DFT (r2SCAN) run on CsKCd₂P₂ (space group C2/m) finished: average volume per atom = 30.2 Å³/atom
Boltzmann equation in r2SCAN+rVV10 run on GeSb₂Te (space group R3m), temperature: 300 (remark: relaxed again to a c axis 7% shorter than its try's) finished: average κL at 300 K (BTE, r2SCAN) = 3.36 W/(m·K), smallest principal value of the lattice thermal conductivity tensor at 300 K from the Boltzmann transport equation with r²SCAN = 1.02 W/(m·K), κL,max/κL,min at 300 K (r2SCAN, BTE) = 4.44, r2SCAN Boltzmann-equation mean phonon linewidth relative to frequency at 300 K = 1.38 %, ratio of coherence conductivity κc to total lattice thermal conductivity κL at 300 K (BTE with the r2SCAN functional) = 1.75 %
r2SCAN+rVV10 run on Cs3Sb2Br9 (space group P-3m1) finished: ΔHf = -1.35 eV atom⁻¹
PET-OMat-S (machine-learned potential) run on Fe₅Al₆ (space group Immm) finished: polycrystalline shear modulus in the Voigt-Reuss-Hill approximation = 69.20 GPa, Young's modulus (Voigt–Reuss–Hill average) = 177.9 GPa, VRH Poisson's ratio = 0.285, longitudinal wave speed cL in a polycrystal = 6.688 km s⁻¹, polycrystalline transverse sound velocity = 3.665 km s⁻¹, ΘD (elastic) = 518.4 K
N12-SX run on Cs2MoOBr5 (space group I4mm), -1.5% biaxial strain in the (001) plane finished: calculated band gap = 2.18 eV
r2SCAN+U+rVV10 run on Cs3NiCl7 (space group P4/mbm) finished: ΔHf = -1.50 eV atom⁻¹
hybrid DFT (HSE06) run on KTcH₂Br₈ (space group P1̄) finished: calculated band gap = 1.38 eV
r2SCAN+rVV10 run on LaAgTeSe (space group R3̄m) finished: density of states effective mass for electrons = 0.75 m₀, conduction-band effective DOS at 300 K = 1.6e+19 per cm³, CB1–CB2 separation = 0.53 eV, hole eff. mass = 1.1 m₀, mh* (DOS) = 3.0 m₀, effective DOS Nv (T = 300 K) = 1.3e+20 per cm³